- TiSn$_{2}$Te$_{6}$ [R$\bar{3}$]: optB88-vdW E$_{form}$ -0.3 eV/atom
- Al$_{9}$Ni$_{2}$La [I4$_{1}$/amd]: r2SCAN ħω_p 3.62 eV, Fermi-surface rms average of v$_{F}$ 4.57 ×10⁵ m/s, bulk resistivity × electron mean free path 18.6 ×10⁻¹⁶ Ω m², lowest plasma frequency ω$_{p}$ 3.17 eV, largest principal plasma frequency 4.37 eV, figure of merit ρλ along the optimal transport axis 14.1 ×10⁻¹⁶ Ω m²